| formula | symmetry | system | method | result |
|---|---|---|---|---|
| Lu2WO6 | P2/c, no. 13 | - | DFT-r2SCAN | heat capacity at 50 K and constant volume 30.6 J/(mol K); heat capacity at 100 K and constant volume 73.8 J/(mol K); heat capacity at 200 K and constant volume 135.9 J/(mol K); heat capacity at 298 K and constant volume 170.1 J/(mol K); heat capacity at 600 K and constant volume 207.0 J/(mol K); heat capacity at 1000 K and constant volume 217.8 J/(mol K) |
| Ni3P2 | P-4m2 | +1% uniaxial strain along [100] | PBEsol+DMFT | electronic specific heat coefficient 9.530 mJ/(mol K²) |
| Ag2CuAsS4 | I-4, no. 82 | - | DFT-r2SCAN | lattice vibrational entropy at 50 K 56.0 J/(mol K); lattice vibrational entropy at 100 K 121.6 J/(mol K); lattice vibrational entropy at 200 K 223.2 J/(mol K); lattice vibrational entropy at 298 K 293.6 J/(mol K); lattice vibrational entropy at 600 K 427.2 J/(mol K); lattice vibrational entropy at 1000 K 528.0 J/(mol K) |
| HfRuAl5 | P4/mmm, no. 123 | - | DFT-r2SCAN | hull distance 52 meV per atom; energy of cohesion 4.90 eV per atom; DOS(EF) 0.35 per eV per atom; bare electronic specific heat coefficient γ 5.74 mJ/(mol K²); density 5.89 g/cm^3; E_form (SOC) -0.526 eV per atom |
| WC-type molybdenum mononitride (MoN) | - | - | DFT-PBEsol | entropy S at T = 298.15 K 37.32 J/(mol K) |
| La2AgAu3Si4 | P-4m2, no. 115 | - | DFT-r2SCAN | hull distance 38 meV per atom; energy of cohesion 4.58 eV per atom; DOS(EF) 0.28 per eV per atom; bare electronic specific heat coefficient γ 6.7 mJ/(mol K²); density 9.14 g/cm^3; E_form (SOC) -0.640 eV per atom |
| strontium metatantalate (SrTa2O6) | P-31m, no. 162 | - | DFT-r2SCAN | lowest zone-center optical phonon frequency (negative if imaginary) 10.09 1/cm; average linear thermal expansion coefficient at 300 K 6.740 10⁻⁶/K; macroscopic Grüneisen parameter at 300 K 0.834; Cp (300 K) 171.45 J/(mol K); entropy S at T = 298.15 K 199.53 J/(mol K) |
| MgAgIn14 | P4/mmm, no. 123 | - | DFT-r2SCAN | energy of cohesion 2.39 eV per atom; DOS(EF) 0.35 per eV per atom; bare electronic specific heat coefficient γ 13.4 mJ/(mol K²); density 7.20 g/cm^3 |